DFT results

Formula, Functional, Remark, Result
SrTiN2(001) with a MgSe2(100) overlayer, r2SCAN+rVV10, -, work per unit area to separate the interface into two free surfaces 0.85 J m-2; smallest cross-interface atomic separation 1.90 angstrom; interface dipole 2.45 eV
Cmcm TaB(001) on Fm-3m PbS(100), r2SCAN+rVV10, this method failed a lab check: work of separation, work per unit area to separate the interface into two free surfaces 2.01 J m-2
RbHoSe2(0001) with a hexagonal BN(0001) overlayer, r2SCAN+rVV10, -, work per unit area to separate the interface into two free surfaces 0.200 J m-2; smallest cross-interface atomic separation 3.37 angstrom; interface dipole 0.231 eV
RbNdO2(0001) with a Pt(111) overlayer, r2SCAN+rVV10, this method failed a lab check: work of separation, work per unit area to separate the interface into two free surfaces 0.657 J m-2
"LaRu2(110) with a PdCoO2(0001) overlayer, fit 3", r2SCAN+rVV10, -, work per unit area to separate the interface into two free surfaces 4.51 J m-2; smallest cross-interface atomic separation 1.96 angstrom; ΔΦ (PdCoO2 relative to LaRu2) 4.24 eV
cubic GaN(110) with an orthorhombic BaTiO3(010) overlayer, r2SCAN+rVV10, -, work per unit area to separate the interface into two free surfaces 1.28 J m-2; smallest cross-interface atomic separation 1.92 angstrom; interface dipole -1.37 eV
Pt(111) on PtCoO2(11−20), r2SCAN+rVV10, -, reversible work per unit area to separate the interface into two free surfaces 2.43 J m-2; adhesion work (no more than twice the surface energy of the metal) 2.43 J m-2; wetting angle 81 °; metal–substrate distance 2.14 angstrom
Ni(111) on RhSi(001), r2SCAN+rVV10, this method failed its lab check, reversible work per unit area to separate the interface into two free surfaces 3.55 J m-2; adhesion work (no more than twice the surface energy of the metal) 3.55 J m-2; wetting angle 64 °
P42/mnm RuO2(101) on P21/c SrNb2O6(101), r2SCAN+rVV10, this method failed a lab check: work of separation, work per unit area to separate the interface into two free surfaces 1.25 J m-2
Ga2Te5(100) with a PtSi(101) overlayer, r2SCAN+rVV10, this method failed a lab check: work of separation, work per unit area to separate the interface into two free surfaces 1.10 J m-2
"Fd-3m LaNi2(100) on P63/mmc Hf(0001), fit 2", r2SCAN+rVV10, -, work per unit area to separate the interface into two free surfaces 3.29 J m-2; smallest cross-interface atomic separation 2.44 angstrom; ΔΦ (LaNi2 relative to Hf) -1.17 eV
I4/mmm Pt2Si(100) on P21/c ZrO2(111), r2SCAN+rVV10, this method failed a lab check: work of separation, work per unit area to separate the interface into two free surfaces 1.47 J m-2
BeO(10-10) with a ZrGe(001) overlayer, r2SCAN+rVV10, this method failed a lab check: work of separation, work per unit area to separate the interface into two free surfaces 0.69 J m-2
CaWO4(001) with a tetragonal ZrO2(001) overlayer, r2SCAN+rVV10, -, work per unit area to separate the interface into two free surfaces 2.11 J m-2; smallest cross-interface atomic separation 2.27 angstrom; interface dipole 0.05 eV
"hexagonal C(0001) with a Ti3AlC2(0001) overlayer, fit 2", r2SCAN+rVV10, -, work per unit area to separate the interface into two free surfaces 2.18 J m-2; smallest cross-interface atomic separation 2.20 angstrom; ΔΦ (Ti3AlC2 relative to C) 0.217 eV
"Ir2P(110) with a Sn(100) overlayer, fit 4", r2SCAN+rVV10, -, work per unit area to separate the interface into two free surfaces 2.58 J m-2; smallest cross-interface atomic separation 2.67 angstrom; ΔΦ (Sn relative to Ir2P) -1.15 eV
Pnnm FeSe2(101) on F-43m GaAs(110), r2SCAN+rVV10, -, work per unit area to separate the interface into two free surfaces 0.76 J m-2; smallest cross-interface atomic separation 2.40 angstrom; interface dipole 0.06 eV
TiH2(101) with a Na(110) overlayer, r2SCAN+rVV10, -, work per unit area to separate the interface into two free surfaces 0.863 J m-2; smallest cross-interface atomic separation 2.23 angstrom; ΔΦ (Na relative to TiH2) -1.15 eV
Pb2O3(100) with a FeCo(110) overlayer, r2SCAN+rVV10, this method failed a lab check: work of separation, work per unit area to separate the interface into two free surfaces 2.58 J m-2
Y2Ti2O7(110) with a Cu2SiS3(010) overlayer, r2SCAN+rVV10, -, work per unit area to separate the interface into two free surfaces 0.946 J m-2; smallest cross-interface atomic separation 1.64 angstrom; interface dipole 1.79 eV
Mo(111) with a Ca(111) overlayer, r2SCAN+rVV10, -, work per unit area to separate the interface into two free surfaces 2.27 J m-2; smallest cross-interface atomic separation 2.84 angstrom; ΔΦ (Ca relative to Mo) -0.793 eV
Pd2Si(0001) with a LiZn(111) overlayer, r2SCAN+rVV10, -, work per unit area to separate the interface into two free surfaces 2.22 J m-2; smallest cross-interface atomic separation 2.26 angstrom; ΔΦ (LiZn relative to Pd2Si) -1.70 eV
TaON(11-1) with an Al(100) overlayer, r2SCAN+rVV10, this method failed a lab check: work of separation, work per unit area to separate the interface into two free surfaces 1.52 J m-2
"YbSi2(11-20) with a Li(100) overlayer, fit 4", r2SCAN+rVV10, -, work per unit area to separate the interface into two free surfaces 1.41 J m-2; smallest cross-interface atomic separation 2.52 angstrom
Cu2HgSiSe4(010) with a PdCoO2(01-12) overlayer, r2SCAN+rVV10, this method failed a lab check: work of separation, work per unit area to separate the interface into two free surfaces 0.69 J m-2
Ge2Sb2Te5(0001) with a Ti2O(0001) overlayer, r2SCAN+rVV10, this method failed a lab check: work of separation, work per unit area to separate the interface into two free surfaces 1.80 J m-2
AgCuS(001) with a CaF2(111) overlayer, r2SCAN+rVV10, -, work per unit area to separate the interface into two free surfaces 0.518 J m-2; smallest cross-interface atomic separation 2.15 angstrom; interface dipole -1.01 eV
Pb2O3(100) with an Al(110) overlayer, r2SCAN+rVV10, this method failed a lab check: work of separation, work per unit area to separate the interface into two free surfaces 2.19 J m-2
InI(010) with an InBr(110) overlayer, r2SCAN+rVV10, -, work per unit area to separate the interface into two free surfaces 0.330 J m-2; smallest cross-interface atomic separation 3.30 angstrom; interface dipole -0.0235 eV
Fm-3m AgBr(100) on P63/mmc CuAlO2(10-10), r2SCAN+rVV10, -, work per unit area to separate the interface into two free surfaces 0.539 J m-2; smallest cross-interface atomic separation 2.70 angstrom; interface dipole -0.0602 eV
R-3m SrSn2As2(0001) on P63/mmc Mg(0001), r2SCAN+rVV10, -, work per unit area to separate the interface into two free surfaces 0.512 J m-2; smallest cross-interface atomic separation 2.98 angstrom; ΔΦ (SrSn2As2 relative to Mg) -0.191 eV
P63/mmc MoSe2(0001) on P63/mmc WS2(0001), r2SCAN+rVV10, -, work per unit area to separate the interface into two free surfaces 0.39 J m-2; smallest cross-interface atomic separation 3.61 angstrom; interface dipole 0.00 eV